Q: What does r²SCAN with HSE06's shift give for La0.55Hf0.27Zr0.18O1.72 glass (remark: a learned potential made the glass)?
A: The calculated Tauc gap is 5.248 eV and the refractive index at 633 nm is 2.073.

Task: estimate the r²SCAN result for Zn3Ga2Sn (C2/m, no. 12).
Answer: interband ε2 (3 eV) 12 and interband ε2 (5 eV) 2.3